First-principles data

* Zr3TiN (space group Pm-3m, #221): r2SCAN meta-GGA unit cell volume 91.04 Å³, number of atoms in the cell 5
* C8H12O8Si (space group P-421c): r2SCAN+rVV10 cell volume V 549.3 Å³, number of formula units Z 2